Computed values

Formula, Symmetry, Case, Functional, Remark, Result
Ca1 Co1 O8 Se2, R3̄, -, r2SCAN+U, -, ΔE_hull 94 meV per atom; mass density 4.37 g cm⁻³
Cu2HgBr2I2, P1, -, PET-OMat-S (machine-learned potential), -, volume 32 Å³/atom
C2 Cu1 P3, Cmcm, -, rVV10, -, bulk modulus B0 41 GPa
Al1 Cs1 P2 S4 Se3, C2, -, r2SCAN+rVV10, -, average Bader volume per Cs atom 38.1 Å³; average Bader volume per Al atom 5.0 Å³; average Bader volume per P atom 12.4 Å³; average Bader volume per Se atom 33.5 Å³; average Bader volume per S atom 31.5 Å³
Ba2 Cr2 O13 Ti4, C2/m, -, r2SCAN+U, -, ΔE_hull 1 meV per atom; mass density 4.89 g cm⁻³
In1 Ni7 P2, I4/mmm, -, r2SCAN, -, "plasma frequency ωp 4.07 eV; rms Fermi velocity ⟨v_F²⟩^(1/2) 3.59 ×10⁵ m/s; figure of merit ρ0λ 13.0 ×10⁻¹⁶ Ω m²; ωp,min 4.00 eV; maximum plasma frequency 4.10 eV; electrical resistivity times electron mean free path (ρ·λ) for transport along the best axis 12.1 ×10⁻¹⁶ Ω m²"
Ba2 Hg1 Mg1 O4, P2/m, -, r2SCAN, -, computed lowest direct bandgap 2.572 eV
L10 MnGa, P4/mmm, "Ga and Mn on each other's sites, charge: 0", r2SCAN, -, formation energy of a pair of neighbouring anti-site defects 1.05 eV
(101) Ba1 Co1 Nd2 S5 surface, I4/mcm, terminated by half a layer of S over Nd, r2SCAN, 4f levels left out, offset of the empty surface band minimum below the bulk CBM 0.16 eV; direction-averaged surface stress (tensile positive) 0.2 N/m
B5N3As2, Cm, "Si substituting for As (site 1 of 2), 1 in 6", PBEsol, -, density of states within about 0.4 eV of the Fermi energy 0.037 states/eV per atom
Al2 La1 Mg4, Cmmm, -, r2SCAN, -, spectral width of the hyperbolic regime 0.00 eV; mean imaginary dielectric constant ε₂ due to interband transitions at wavelengths of 800 to 2500 nm 37
Er1 Ni2 P2, I4/mmm, -, PBEsol, -, lattice parameter a 3.809 Å; c-axis lattice parameter 9.303 Å
Al1 Hf1 Ir1, Pnma, -, r2SCAN, -, Ir–Al nearest-neighbor distance 2.53 Å; Hf–Ir nearest-neighbor distance 2.64 Å
Hf1 P1 Si1, P4/nmm, -, r2SCAN, -, 5d-projected local density of states at the Fermi level per eV per hafnium atom 0.33; 3p-projected local density of states at the Fermi level per eV per silicon atom 0.19; 3p-projected local density of states at the Fermi level per eV per phosphorus atom 0.28
C₂₂H₁₄O₃, P1̄, -, r2SCAN+rVV10, -, electron effective mass at 22° from the normal to the ac plane 5.1 m₀; electron mass 5° off the c-axis 16 m₀
Bi2 Ca3, P3̄m1, -, SevenNet-0 (machine-learned potential), -, frequency of the lowest Γ-point optical mode (negative values denote imaginary frequencies) 50.01 cm⁻¹
Al1 O8 Si3 Tl1, P1̄, -, r2SCAN, -, me* (11° from [100]) 0.61 m₀; effective electron mass along a direction 18° from [010] 2.2 m₀; electron effective mass at 17° from c* 4.3 m₀
Co6 Ir1 Ni1, P6̄m2, "Ir_Co× center (site 2 of 2), periodic cell with 24 atoms", HSEsol, "doubtful: the run may have ended in a false, metastable or unconverged electronic or spin state", density of states within about 0.4 eV of the Fermi energy 0.341 states/eV per atom; DOS spin polarization near EF -28.84 %; total spin moment ms of the cell 38.74 μ_B; maximum spin magnetic moment on a single atom 2.134 μ_B
O6 Ti2 Zr1, P1, -, HSE06, -, computed VBM–CBM gap 4.4 eV
In3 Mg1 Pt12, P4/mmm, -, r2SCAN, -, absorptive part of the interband relative permittivity at 3 eV 14; absorptive part of the interband relative permittivity at 5 eV 6.6
ZrTi2Fe9, R-3m, -, r2SCAN, -, 11 component of the elastic stiffness tensor in Voigt notation 285 GPa; 12 component of the elastic stiffness tensor in Voigt notation 94.8 GPa; 13 component of the elastic stiffness tensor in Voigt notation 82.5 GPa; 33 component of the elastic stiffness tensor in Voigt notation 303 GPa; 44 component of the elastic stiffness tensor in Voigt notation 82.7 GPa; 14 component of the elastic stiffness tensor in Voigt notation 11.1 GPa
Li7 O6 Pu1, R3, -, r2SCAN shifted to the HSE06 gap, -, long-wavelength index of refraction 1.82; high-frequency dielectric constant 3.32; refractive index at a wavelength of 589 nm 1.86; long-wavelength birefringence 0.064; birefringence Δn at 589 nm 0.071; Abbe coefficient 29
4H-SiC covered by amorphous Zr₀.₇Zn₀.₃O₁.₂₄N₀.₃₁, -, -, r2SCAN with hybrid band edges, a learned potential made the glass, ΔEv (hole barrier) 1.035 eV
"P42/mnm MnF2(100) on P3221 SiO2(10-11), fit 2", -, -, r2SCAN+rVV10 with HSE06 band edges, -, hole barrier from MnF₂ into SiO₂ 2.31 eV; electron barrier from SiO₂ into MnF₂ -0.741 eV
Au1 Mn1 Ti2, P4/mmm, -, r2SCAN, -, Fermi-level density of states 0.60 per eV per atom
Cs3 Dy1 La2 Se6, C2/m, -, HSE06, 4f levels left out, computed minimum direct band gap 3.07 eV
H1 Ni2 Zn2, Cmce, -, r2SCAN, -, computed VBM–CBM gap 0.0 eV
Mg1 Nb1 Ni4, F4̄3m, -, r2SCAN, -, heat of formation -0.2 eV/atom
AgAlS2, Pna21, -, r2SCAN, -, r.m.s. amplitude of vibration of silver parallel to the a axis at 298 K 0.176 Å; √⟨u_b²⟩ of Ag at 298 K 0.165 Å; rms displacement of Ag along c at 298 K 0.151 Å; r.m.s. amplitude of vibration of aluminum parallel to the a axis at 298 K 0.102 Å; √⟨u_b²⟩ of Al at 298 K 0.102 Å; rms displacement of Al along c at 298 K 0.100 Å
Al2 Dy1 Ni1, Cmcm, -, r2SCAN, -, "plasma frequency ωp 3.94 eV; rms Fermi velocity ⟨v_F²⟩^(1/2) 5.18 ×10⁵ m/s; figure of merit ρ0λ 17.3 ×10⁻¹⁶ Ω m²; ωp,min 3.11 eV; maximum plasma frequency 4.76 eV; electrical resistivity times electron mean free path (ρ·λ) for transport along the best axis 12.0 ×10⁻¹⁶ Ω m²"
Ge3 Sb1 Te2, P3̄m1, -, r2SCAN+rVV10, -, volume 25 Å³/atom
(100) half-Heusler MgAuSn surface, F4̄3m, terminated by half a layer of Au over MgSn, r2SCAN, -, work function 4.3 eV